crystal & symmetry & theory & absorption threshold for vertical transitions at α = 1 μm⁻¹ [eV] & computed absorption onset relative to the band gap [eV] & absorption threshold for vertical transitions at α = 10 μm⁻¹ [eV] & α at 589 nm (direct transitions only) [per μm] & ideal solar cell efficiency η (thickness L = 0.5 μm, direct absorption) [%] \\
\hline
rosickyite (sulfur) & - & r²SCAN+rVV10 shifted to the HSE06 gap & 3.49 & 0.38 & 3.83 & 0.00 & 1.5 \\
Lu2Mo3O12 (lutetium molybdate) & C2/c & r²SCAN shifted to the HSE06 gap & 4.69 & 0.15 & 4.88 & 0.00 & 0.0 \\
Ba2CuF14Fe2Zn & C2/c & r²SCAN+U shifted to the HSE06 gap & 6.46 & 1.88 & 6.58 & 0.00 & 0.0 \\
KLuCoO3 & Cmcm & r²SCAN+U shifted to the HSE06 gap & 3.57 & 0.03 & 4.70 & 0.00 & 0.8 \\
NaAg2EuF8 & I422 & r²SCAN shifted to the HSE06 gap & 3.47 & 0.65 & 3.48 & 0.00 & 1.1 \\
BiCl6Tl3 & P42/m & r²SCAN shifted to the HSE06 gap + spin-orbit coupling & 2.94 & 0.10 & 3.30 & 0.00 & 5.0 \\
Li3GaH6 & P21/c & r²SCAN shifted to the HSE06 gap & 4.09 & 0.67 & 4.81 & 0.00 & 0.4 \\
monoclinic SiP2O7 & P21/c & r²SCAN shifted to the HSE06 gap & 9.17 & 0.92 & 9.97 & 0.00 & 0.0 \\